Calculated properties

Formula	Space group	Case	Theory	Remark	Result	experimental value
monoclinic V6O11F	C2	-	r²SCAN+U	-	formation energy -2.53 eV atom⁻¹	-
triclinic Ta3Bi7O18	P1	Ta_i	DD-RSH-CAM	-	transition level ε(5+/2+) measured from the VBM 3.29 eV; transition level ε(5+/2+) measured down from the CBM 0.92 eV; transition level ε(2+/+) measured from the VBM 3.43 eV; transition level ε(2+/+) measured down from the CBM 0.78 eV	-
Sr2CuF6	I4/mmm	-	r²SCAN+U	-	distance to the convex hull 74 meV per atom; density 4.85 g/cm³	Sr2CuF6 (P-4b2): density 4.29 g/cm³ (powder, direct density measurement)
tetragonal AgPt2Fe	P4/mmm	-	r2SCAN	-	d(log moment)/d(log volume) 0.35; K 180 GPa	-
Sr2TiWO6	Fm-3m	-	r2SCAN	-	K0 194 GPa	-
amorphous Ga37In32Sn31 oxide	-	-	r²SCAN+rVV10	a learned potential made the glass; this method failed its lab check; its conductivities tend to be low	Allen–Feldman thermal conductivity κAF at 300 K 0.796 W m⁻¹ K⁻¹; heat diffusivity at 300 K 0.319 mm²/s	-
amorphous Co85B15	-	-	r2SCAN	a learned potential made the glass	density 8.53 g/cm³	-
GaN	-	In_Ga–Cd_Ga	r2SCAN	-	E(d = 4.5 Å) − E(nearest pair) for q = -1 (lowest found) -0.08 eV	-